ordered In₀.₅Al₀.₅Sb (space group P3m1) / BLYP / unit cell volume 142.0 Å³ / number of atoms in the cell 4 / volume per atom 35.50 Å³